Computed values

* Lu2YLa3Se3S3 (Cm): r2SCAN unit cell volume (24 atoms) 577.2 Å³, volume per atom 24.05 Å³
* C10H4Br2N4S4 (P21/c): r²SCAN+D4 cell volume (48 atoms) 724.1 Å³
* Pd3PtSi4 (P4mm): PET-OMat-S (machine-learned potential) volume of the conventional unit cell 116.7 Å³, number of formula units Z 1
* InPt2Mg3 (P4/mmm): SG4 cell volume (Z = 1) 105.0 Å³
* PCl9Se (P4/nmm): r²SCAN+D4 volume of the conventional unit cell (Z = 2) 585.9 Å³
* AlInSc2 (P4/mmm): MS-B86bl volume of the unit cell (4 atoms) 84.71 Å³, volume per atom 21.18 Å³
* PbAgPt (Cmcm): r2SCAN unit cell volume 240.7 Å³, number of formula units Z 4
* SnNi6Sr2 (C2/m): SOGGA11 conventional cell volume (Z = 2) 338.5 Å³
* In2HgSe4 (P-42m): mBEEF volume of the unit cell (Z = 1) 212.1 Å³
* CdPb3Se4 (I4/mmm): LDA cell volume V (16 atoms) 420.0 Å³
* AgTe5 (P-1): optB86b-vdW volume of the unit cell (Z = 2) 365.9 Å³
* MgGeSn2N4 (C2): PBE+D3 volume of the conventional unit cell (32 atoms) 488.0 Å³